First-principles data

At the r²SCANh level, SnCa7Ge16O40 in Cm shows a unit cell volume (128 atoms) of 1389 Å³ and a volume per atom of 10.85 Å³. At the r²SCAN level, Zr2Ni3PdIn2 in P-4m2 shows a cell volume of 128.4 Å³ and a number of formula units Z of 1. According to r²SCAN+rVV10, the rhenium tungsten molybdenum oxide ReWMoO9 in P3m1 has a cell volume V (Z = 1) of 162.5 Å³. According to GGA-PBEsol, lithium niobate-type magnesium titanate has a unit cell volume (hexagonal axes) of 304.7 Å³, a number of formula units Z of 6 and a volume per atom of 10.16 Å³. At the r²SCAN+rVV10 level, the thallium niobium sulfide Tl3NbS4 in I-43m shows a cell volume V of 445.4 Å³ and a number of atoms in the cell of 16. At the GGA-PBEsol level, Gd2SeO in R-3m shows a unit-cell volume (hexagonal axes) of 223.7 Å³ and a number of atoms in the cell of 12. At the GGA-PBEsol level, copper(III) fluoride in P6322 shows a unit cell volume (Z = 2) of 85.44 Å³. According to SevenNet-0 (machine-learned potential), SrMgCl4 in Cmc21 has a volume of the conventional unit cell (24 atoms) of 622.6 Å³. At the GGA-PBEsol level, the Ir-Zn compound Ir5Zn3 in Cmmm shows a cell volume V (16 atoms) of 221.7 Å³. According to HSE, Ba2SbTaO6 in C2/m has a unit cell volume (Z = 2) of 304.6 Å³. At the GGA-PBE level, the Pt-Cd-Sn compound Pt3Cd3Sn2 in Pm shows a unit cell volume of 166.2 Å³ and a number of formula units Z of 1. At the PET-OMAD-S (machine-learned potential) level, GaIn5N2As4 in Cm shows a cell volume V of 541.9 Å³, a number of formula units Z of 2 and a volume per atom of 22.58 Å³. According to r²SCAN, the Ti-Mo-Zn compound Ti3Mo2Zn in Cmmm has a unit cell volume (Z = 2) of 186.8 Å³ and a volume per atom of 15.57 Å³. According to PET-OMat-S (machine-learned potential), K4SiCN4 in C2/m has a cell volume (Z = 2) of 419.5 Å³. According to GGA-PBEsol, Pb2TiNbO6 in P4/mmm has a unit cell volume (Z = 1) of 126.4 Å³. According to GGA-PBE, the lanthanum rhenium nitride LaReN3 in Pm-3m has a cell volume V (Z = 1) of 62.05 Å³.